Calculated properties

Within rSCAN, TiSiC2 (P-4m2) (+2% biaxial strain in the (110) plane) is found to have a ΔE vs. the undeformed cell of 5.652 meV per atom and a direction-averaged in-plane stress σ_ip (positive for tension) of 3.911 GPa.
Within DFT (PBEsol), HgCdMgSe₃ (P3m1) (biaxial ε_∥ = -0.8%, (112̄0) plane) is found to have a ΔE vs. the undeformed cell of 0.858 meV per atom and a direction-averaged in-plane stress σ_ip (positive for tension) of -0.568 GPa.